Formula	Space group	Theory	Number of electrons in occupied 4d states per Pd atom	Normalized first moment of the occupied Pd 4d projected density of states about E_F [eV]	Number of electrons in occupied 3d states per Zn atom	Normalized first moment of the occupied Zn 3d projected density of states about E_F [eV]
orthorhombic Zn5PdCa2	Cmcm	r²SCAN	9.7	-2.84	10	-7.47